When SrNiGa$_3$ (No. 107) is calculated with PBEsol, the volume of the conventional unit cell is 187.3 Å³, the number of formula units Z is 2 and the volume per atom is 18.73 Å³.